Computed values

With r2SCAN+rVV10, we obtain for CuAuBr4 (C2/c) a unit cell volume (24 atoms) of 659.0 Å³.
With MACE-MPA-0 (machine-learned potential), we obtain for Ru4CuAl5 (P-6m2) a cell volume of 138.7 Å³ and a number of atoms in the cell of 10.
Calculations on CaRuFeP2 (I-4m2) with MACE-MPA-0 (machine-learned potential) yield a cell volume V of 156.6 Å³ and a number of formula units Z of 2.
With GGA-PBEsol, we obtain for CrNi6Al (P4/mmm) a unit-cell volume of 85.68 Å³, a number of atoms in the cell of 8 and a volume per atom of 10.71 Å³.